crystal, symmetry, system, functional, work function φ [eV]
Nb3Au2 (101), I4/mmm, "outermost layer Nb, subsurface Nb", r2SCAN, 3.76
C40 TaGe2 (10-10), -, "outermost layer 2 Ge, subsurface Ge", r2SCAN, 4.68
DyCu4Au (111), F-43m, "outermost layer Au, subsurface Cu", r2SCAN, 4.55
α-V2C (121), -, -, r2SCAN, 4.61
VAu5 (001), Cmmm, "outermost layer VAu2, subsurface 3 Au", r2SCAN, 4.48
RbOs2O6 (100), Fd-3m, "outermost layer O, subsurface 2 Os", r2SCAN, 4.83
LaCo4B4, P42/n, "(100) surface, no spin", r2SCAN, 2.71
Ca5Ge3 (001), I4/mcm, "outermost layer 2 Ca, subsurface CaGe2", r2SCAN, 3.11
Sr3Cu4Zn4 (110), Immm, -, r2SCAN, 2.69
Y2Al3Si2 (010), C2/m, "outermost layer Y2Al3Si2, subsurface Y2Al3Si2", r2SCAN, 3.90
MgIrZn (110), I4mm, d_slab = 17.8 Å, r2SCAN+SOC, 4.41
Ni2CuAl (100), I-4m2, d_slab = 5.3 Å, MGGAC, 4.73
BaPd4Ge4 (001), I4/m, d_slab = 4.8 Å, WC, 4.66
Ta3W2Mo, P3m1, "(11-20) surface, 4.6 Å film", HSE06, 4.75
SrIrGe3, I4mm, "(100) surface, 8.9 Å film", r2SCAN, 3.97
TiCuB (110), Cmcm, "outermost layer Ti, subsurface Ti", r2SCAN, 3.82
LaZn2In, -, "(001) thin film, approximately 8 Å thick, indexed in the unit cell of the ordered structure", vdW-DF2, 3.43
Y12Fe5Pb (001), Immm, -, LDA, 3.13
HfZrSi2 (110), P4/mmm, d_slab = 10.6 Å, r2SCAN, 4.49
Ni6ZnGa8, R-3, "(10-11) surface, 11.1 Å film", PBEsol, 4.60
La2Rh2CuGe3 (001), Amm2, "outermost layer a half layer of La, subsurface Ge and Cu", r2SCAN, 2.26
Ag3SeF8 (111), C222, "outermost layer F, subsurface Ag", r2SCAN, 6.20
filled skutterudite UFe4P12 (100), -, "outermost layer UP4, subsurface 4 P", r2SCAN, 4.58
YPd3S4 (110), Pm-3n, "outermost layer Pd, subsurface YS2", r2SCAN, 4.12
Mn3Al2B2 (001), Cmmm, "outermost layer 3 Mn, subsurface Al2B2", r2SCAN, 3.83
ScGa2 (001), Cmmm, "outermost layer 3 Ga, subsurface Sc2Ga", r2SCAN, 4.03
YPt2B (10-11), P6222, "outermost layer YPt, subsurface Pt", r2SCAN, 3.50
Ir, -, "(0001) thin film, ~13 Å thick, outermost Ir replaced by Pd", WC, 5.09
Tb3InN, Pm-3m, "(110) surface, ending in 2 Tb over TbInN", r2SCAN, 2.77
Co2HfAl, Fm-3m, "(110) surface, ending in Co2HfAl over Co2HfAl", r2SCAN, 4.32
OsTlOCl4, -, 2D sheet, LDA, 6.59
Ti2SnC MAX phase (10-12), P63/mmc, -, r2SCAN, 3.39